## tetragonal Ta3Pd2 in No. 139, (001)-plane biaxial strain: +2%
r2SCAN-L results
remark: doubtful
E_strained − E_unstrained: 10.64 meV atom⁻¹